PdCl2 [Pnnm] by GGA-PBE -> conventional cell volume (6 atoms) 193.4 Å³
Fe₃Pt₂Ni [C2/m] by r²SCAN -> volume of the unit cell (Z = 2) 158.2 Å³
BaIn2O4 [P21/c] by BEEF-vdW -> conventional cell volume 869.7 Å³, number of formula units Z 8, volume per atom 15.53 Å³
Zr₃N₂ [R-3c] by MACE-MPA-0 (machine-learned potential) -> conventional cell volume (hexagonal axes) 437.3 Å³, number of atoms in the cell 30
Rb₃K₃Cd₆AsP₅ [P31m] by PET-OMat-S (machine-learned potential) -> unit-cell volume 549.0 Å³, number of formula units Z 1, volume per atom 30.50 Å³
SiGeN₂O [Cc] by SevenNet-0+D3(BJ) (machine-learned potential) -> unit cell volume 256.9 Å³, number of formula units Z 4, volume per atom 12.85 Å³
Ra₂AgO₃ [Immm] by HSE06 -> unit-cell volume 233.9 Å³, number of formula units Z 2
ordered Mg₀.₅Zn₀.₅O [C2/m] by r²SCAN -> cell volume V (32 atoms) 304.3 Å³
Sr₄Au₄InAg₃ [P1] by GGA-PBEsol -> volume of the conventional unit cell 294.5 Å³, number of formula units Z 1
chalcopyrite CuGaSe₂ [I-42d] by HSE06 -> volume of the unit cell 354.6 Å³, number of atoms in the cell 16
Pd₂CuAl₄ [P4/mmm] by r²SCAN -> unit-cell volume 105.7 Å³, number of formula units Z 1
ZnInGaO₄ [R3m] by GGA-PBEsol -> unit cell volume (hexagonal axes, 21 atoms) 245.1 Å³
Ta₂WTiC₄ [Cmmm] by optB88-vdW -> volume of the conventional unit cell (16 atoms) 173.2 Å³
Nb₂Ru₃In [P4/mmm] by r²SCAN -> cell volume V (6 atoms) 96.13 Å³, volume per atom 16.02 Å³
ScGaZnO4 [R3m] by r²SCAN -> cell volume (hexagonal axes, 21 atoms) 236.5 Å³, volume per atom 11.26 Å³
Sc₃ZnC [P6₃/m] by MACE-MPA-0 (machine-learned potential) (remark: doubtful) -> volume of the unit cell 182.5 Å³, number of formula units Z 2, volume per atom 18.25 Å³